Simulation summary

formula, space group, case, method, result
Bi2TlS4Cl, C2/m, at 1.5 GPa, DFT-r2SCAN, calculated energy gap 1.20 eV
Mg2Au9, C2/m, -, DFT-r2SCAN, Au 5d partial density of states at the Fermi level per eV per Au atom 0.065